When LaZnFeTiO$_6$ (Pc) is calculated with r2SCAN+U, the elastic constant (C46) is -0.1 GPa.
We ran r2SCAN+U on Co$_2$Ti$_3$Nb(PO$_4$)$_6$ (R3) and found that its elastic constant (C15) is 0.4 GPa.
When Sr$_3$AsP (P2$_1$/c) is calculated with r2SCAN+rVV10, the elastic constant (C11) is 88.2 GPa, the elastic constant (C12) is 25.0 GPa, the elastic constant (C13) is 22.9 GPa, the elastic constant (C22) is 66.6 GPa, the elastic constant (C23) is 17.1 GPa and the elastic constant (C33) is 60.5 GPa.
When Zr$_7$O$_8$N$_4$ (P1) is calculated with r²SCAN, the elastic constant (C24) is -12.2 GPa, the elastic constant (C25) is -9.4 GPa, the elastic constant (C26) is 28.1 GPa, the elastic constant (C34) is 17.3 GPa, the elastic constant (C35) is -7.6 GPa and the elastic constant (C36) is -16.5 GPa.
We ran r²SCAN on WRuPt$_4$ (C2/m) and found that its elastic constant (C11) is 510 GPa, its elastic constant (C12) is 198 GPa, its elastic constant (C13) is 197 GPa, its elastic constant (C22) is 487 GPa, its elastic constant (C23) is 179 GPa and its elastic constant (C33) is 524 GPa.
When SrCu$_2$(SeO$_3$)$_2$Cl$_2$ (P2$_1$) is calculated with r²SCAN, the elastic constant (C11) is 97.2 GPa, the elastic constant (C12) is 26.9 GPa, the elastic constant (C13) is 25.1 GPa, the elastic constant (C22) is 59.0 GPa, the elastic constant (C23) is 39.9 GPa and the elastic constant (C33) is 82.4 GPa.
When Sc5NbRu6 (Immm) is calculated with r²SCAN, the elastic constant (C44) is 59.0 GPa, the elastic constant (C55) is 104 GPa and the elastic constant (C66) is 58.5 GPa.
We ran r²SCAN on MgV4S8 (P-1) and found that its elastic constant (C11) is 159 GPa, its elastic constant (C12) is 38.7 GPa, its elastic constant (C13) is 24.8 GPa, its elastic constant (C22) is 158 GPa, its elastic constant (C23) is 25.3 GPa and its elastic constant (C33) is 74.0 GPa.
We ran r²SCAN on K8Cr4UO18(NO3)2 (P-1) and found that its elastic constant (C11) is 40.1 GPa, its elastic constant (C12) is 15.3 GPa, its elastic constant (C13) is 10.8 GPa, its elastic constant (C22) is 54.9 GPa, its elastic constant (C23) is 25.3 GPa and its elastic constant (C33) is 57.1 GPa.
When CaLa4Cu6S10 (P-1) is calculated with r²SCAN, the elastic constant (C45) is -3.0 GPa, the elastic constant (C46) is 4.9 GPa and the elastic constant (C56) is -2.4 GPa.
We ran r²SCAN on LiLaO2 (P21/c) and found that its elastic constant (C11) is 195 GPa, its elastic constant (C12) is 88.3 GPa, its elastic constant (C13) is 45.4 GPa, its elastic constant (C22) is 234 GPa, its elastic constant (C23) is 81.8 GPa and its elastic constant (C33) is 148 GPa.
We ran r2SCAN+rVV10 on C$_{13}$H$_{11}$CuN$_3$O$_5$S (P1) and found that its elastic constant (C44) is 6.3 GPa, its elastic constant (C55) is 3.8 GPa, its elastic constant (C66) is 6.4 GPa, its elastic constant (C14) is -0.9 GPa, its elastic constant (C15) is -0.2 GPa and its elastic constant (C16) is 0.1 GPa.